Calculated properties

## Cd2SO6H2(22-1) surface (#15)
DFT-r2SCAN results
surface energy: 0.49 J/m²

## YCa4Se5(100) surface (#139), film thickness 8.2 Å
DFT-r2SCAN results
surface energy: 0.92 J/m²

## Chevrel-phase Mo6YS8(10-11) surface (#148), a half-occupied layer of Y termination above S
DFT-r2SCAN results
surface energy: 0.63 J/m²

## ZnNi3B2(20-1) surface (#12), B termination above Ni
DFT-r2SCAN results
surface energy: 2.32 J/m²

## RaSiN2 (Cmce), (010) surface
DFT-r2SCAN results
surface energy: 0.45 J/m²

## wurtzite-derived Mg2SbN3 (Cmc21), (110) surface
DFT-r2SCAN results
surface energy: 1.75 J/m²

## Y2Mg17 (R-3m), (10-11) surface, ending in half a plane of Mg over 2 Mg, Y, 2 Mg, Mg and Mg
DFT-r2SCAN results
surface energy: 0.82 J/m²

## Cs3ClBr2(10-10) surface (#164), film thickness 13.0 Å
PET-MAD-S 1.6+D3(BJ) (machine-learned potential) results
surface energy: 0.33 J/m²